Calculated properties

monoclinic Ge<sub>6</sub>Si (space group C2/m), (001) surface plane, 9.2 Å film, hydrogen-capped
functional: PBE
slab thickness between the outermost non-H nuclei: 8.084 Å
shortest distance between non-H atoms: 2.411 Å